- ZnS (P3m1): r2SCAN pressure derivative of the highest mode frequency 4.9 cm-1/GPa, mode Grüneisen parameter of the highest-frequency phonon 1.12, lowest mode Grüneisen constant from 50 cm-1 upwards -1.1, bulk modulus of elasticity 79 GPa; vs expt.: ZnS (cubic, F-43m): bulk modulus 78 GPa (polycrystal, 293 K, isotropic average from single-crystal data)